Simulation summary

r²SCAN predicts that tetragonal Cu3ZnO4 (#131) has a total spin moment of 0.00 μB/formula unit.
r²SCAN predicts that monoclinic Ag5Hg4P8Cl5 (#12) has a magnetic moment per formula unit of 0.00 μB.
HSE gives tetragonal LiCuMg2Te2I2 (#113) a magnetic moment of 0.00 μB per formula unit.
r2SCAN+U+rVV10 predicts that monoclinic RbMnInI4 (#11) has a magnetic moment of 0.00 μB per formula unit.
DFT-LDA gives orthorhombic YFe6Ga6 (#71) a magnetic moment of 9.32 μB per formula unit.
r2SCAN+rVV10 predicts that triclinic Sr2CoSbO6 (#2) has a magnetic moment per formula unit of 0.00 μB.
r2SCAN+rVV10 predicts that trigonal NaLiNpBr6 (#163) has a magnetic moment of 0.00 μB per formula unit.
r²SCAN predicts that triclinic SrMn2PtTe6 (#1) has a net magnetic moment of 0.00 μB/formula unit.
r2SCAN+rVV10 predicts that TiTa4Se6S2 (P63/mmc) (remark: the magnetic order is undecided) has a net moment of 0.79 μB/formula unit.
GGA-PBE predicts that monoclinic FeCrVO7 (#6) has a magnetic moment of 0.00 μB per formula unit.
r2SCAN+D4 predicts that ScGeTe4 (Cmc21) has a M_tot per f.u. of 0.00 Bohr magnetons.
r2SCAN+D3(BJ)-ATM gives monoclinic MgV5O12 (#5) (remark: another spin order may be lower) a M_tot of 3.00 μB per formula unit.
r²SCAN predicts that rhombohedral BaMg2(AsO4)2 (#148) has a M_tot of 0.00 μB per formula unit.
PBEsol+SOC gives monoclinic MgV2Te4 (#12) (remark: another spin order may be lower) a net moment per formula unit of 4.03 μB.
AM05 predicts that CuFeRh2F12 (P-1) (remark: another spin order may be lower) has a net moment of 7.00 μB/formula unit.
r²SCAN predicts that orthorhombic Sr3La2Sb4 (#19) has a total spin moment of 0.00 μB per formula unit.
r²SCAN predicts that orthorhombic TaV3C (#62) has a M_tot of 0.00 μB per formula unit.
r²SCAN gives monoclinic CaCoN (#14) (remark: the magnetic order is undecided) a net magnetic moment of 0.00 μB/formula unit.
r²SCAN gives rhombohedral InAlO3 (#161) a net moment of 0.00 μB/formula unit.
rVV10 gives orthorhombic CeCrS3 (#62) a net moment per formula unit of 3.72 μB.
r²SCAN predicts that tetragonal ScIr3B (#127) (remark: the magnetic order is undecided) has a magnetic moment of 0.00 μB per formula unit.
r²SCAN predicts that cubic U3As4 (#220) has a total spin moment per formula unit of 6.00 μB.
r²SCAN gives orthorhombic LiBiO3 (#52) a net moment per formula unit of 0.00 μB.
r²SCAN predicts that Li5Cr3O8 (C2) has a M_tot of 7.00 μB per formula unit.